triclinic CuMn2Fe3P6O24 [P1] was studied in r2SCAN+U, where its shear elastic modulus equals 46.6 GPa, its Young's modulus E equals 123 GPa, its transverse contraction ratio equals 0.32, its volumetric mass density equals 3.56 g/cm^3, its bulk modulus equals 107 GPa and its universal anisotropic index equals 0.86.